monoclinic SrPt2As2 [P2_1/c, no. 14] by DFT-r2SCAN => elastic constant (C46) 0.8 GPa